Computed values

Task: estimate the DFT-LDA result for CoAgSn2 in P-3m1.
Answer: unit cell volume (4 atoms) 73.78 Å³